DFT results

Rb$_2$Pt$_3$S$_4$ [Fmmm, No. 69] was studied in CHGNet 0.3.0 (machine-learned potential), where its conventional cell volume equals 960.3 Å³ and its number of atoms in the cell equals 36.
K$_2$AlO$_2$F [P$\bar{3}$m1, No. 164] was studied in r²SCAN, where its volume of the conventional unit cell equals 76.00 Å³, its number of atoms in the cell equals 6 and its volume per atom equals 12.67 Å³.